{"formula": "Ag2 Ba1 S2 Si1 Te2", "sg": "No. 42", "xc": "DFT-HSE06", "calculated lowest direct bandgap [eV]": 1.76, "calculated band gap with SOC [eV]": 1.72, "calculated Eg^dir (with SOC) [eV]": 1.74}
{"formula": "La2 O5 V1", "sg": "No. 11", "xc": "r2SCAN+U", "calculated lowest direct bandgap [eV]": 1.20}
{"formula": "α-Ga4GeO8", "sg": "C2/m", "xc": "GW (G₀W₀@r2SCAN)", "calculated lowest direct bandgap [eV]": 5.02, "quasiparticle renormalization factor Z at the VBM": 0.78, "quasiparticle weight at the conduction band minimum": 0.84, "calculated band gap with SOC [eV]": 4.99, "calculated Eg^dir (with SOC) [eV]": 5.02}
{"formula": "kyanite (Al2SiO5)", "sg": "No. 2", "xc": "DFT-r2SCAN", "calculated lowest direct bandgap [eV]": 6.74, "measured": "band gap 9.4 eV (kyanite, 300 K, normal-incidence specular reflectance)"}
{"formula": "Fe(C4H4N8)(SCN)2·2H2O", "sg": "No. 2", "xc": "DFT-HSE06", "calculated lowest direct bandgap [eV]": 1.90, "calculated band gap with SOC [eV]": 1.84}
{"formula": "O4 Rb3 Ta1", "sg": "No. 62", "xc": "DFT-HSE06", "calculated lowest direct bandgap [eV]": 5.19, "calculated band gap with SOC [eV]": 5.16}
{"formula": "Ba3 O26 Si4 Ta6", "sg": "No. 189", "xc": "DFT-HSE06", "calculated lowest direct bandgap [eV]": 4.64, "calculated band gap with SOC [eV]": 4.62, "crystallographic density Dx [g cm⁻³]": 6.15, "E_hull (compound itself excluded from the hull) [meV per atom]": -24}
{"formula": "Ba1 Co1 N1", "sg": "No. 62", "xc": "DFT-r2SCAN", "calculated lowest direct bandgap [eV]": 0.26}
{"formula": "Nowotny–Juza lithium zinc phosphide", "case": "r²SCAN-relaxed geometry", "xc": "PBE0", "calculated lowest direct bandgap [eV]": 3.22}
{"formula": "Ba1 Be2 O4 Zn1", "sg": "No. 190", "xc": "DFT-HSE06", "calculated lowest direct bandgap [eV]": 4.38, "calculated band gap with SOC [eV]": 4.37}
{"formula": "C18 La11 Mn3", "sg": "No. 148", "xc": "DFT-HSE06", "calculated lowest direct bandgap [eV]": 0.88, "calculated band gap with SOC [eV]": 0.77}
{"formula": "Am2 Cl8 Cs3", "sg": "No. 2", "xc": "DFT-HSE06", "calculated lowest direct bandgap [eV]": 0.18}
{"formula": "PdSiO3", "sg": "Pmma", "xc": "HSE06+D3", "calculated lowest direct bandgap [eV]": 3.50, "calculated band gap with SOC [eV]": 3.13, "crystallographic density Dx [g cm⁻³]": 5.12, "E_hull (compound itself excluded from the hull) [meV per atom]": 154}
{"formula": "Ge2 Mg1 P4 Zn1", "sg": "No. 82", "xc": "r2SCAN+rVV10", "calculated lowest direct bandgap [eV]": 1.61}
{"formula": "LaCuOTe", "sg": "P4/nmm", "case": "on the r2SCAN structure", "xc": "CAM-B3LYP", "calculated lowest direct bandgap [eV]": 4.88, "measured": "band gap 2.3 eV (ZrCuSiAs type)"}
{"formula": "Ac1 P4 Pa1 Sr2", "sg": "No. 10", "xc": "DFT-HSE06", "calculated lowest direct bandgap [eV]": 0.91, "calculated band gap with SOC [eV]": 0.71, "calculated Eg^dir (with SOC) [eV]": 0.82}
{"formula": "KTbS2", "sg": "R-3m", "xc": "DFT-HSE06", "remark": "4f levels left out", "calculated lowest direct bandgap [eV]": 3.95}
{"formula": "KCmCl4", "sg": "No. 2", "xc": "DFT-HSE06", "calculated lowest direct bandgap [eV]": 6.01, "calculated band gap with SOC [eV]": 5.48}
{"formula": "C4 Ca1 Fe3 O12", "sg": "No. 146", "xc": "DFT-HSE06", "calculated lowest direct bandgap [eV]": 3.81}
{"formula": "K3LaPu2S6", "sg": "C2/m", "xc": "r2SCAN+rVV10", "calculated lowest direct bandgap [eV]": 0.73, "calculated band gap with SOC [eV]": 0.68}
{"formula": "Gd3YO6", "sg": "Ia-3", "xc": "DFT-HSE06", "calculated lowest direct bandgap [eV]": 5.33, "crystallographic density Dx [g cm⁻³]": 7.03, "E_hull (compound itself excluded from the hull) [meV per atom]": 0}
{"formula": "Br1 O12 Sb1 Zn6", "sg": "No. 148", "xc": "DFT-HSE06", "calculated lowest direct bandgap [eV]": 2.21, "calculated band gap with SOC [eV]": 2.03}
{"formula": "Pb3 Sn1 Te4", "sg": "No. 31", "xc": "DFT-HSE06", "calculated lowest direct bandgap [eV]": 1.19, "calculated band gap with SOC [eV]": 0.71, "calculated Eg^dir (with SOC) [eV]": 0.78}
{"formula": "spinel ZnFe2O4", "sg": "Fd-3m", "xc": "DFT-HSE06", "calculated lowest direct bandgap [eV]": 3.28, "measured": "smallest direct gap 2.3 eV (spinel, optical)"}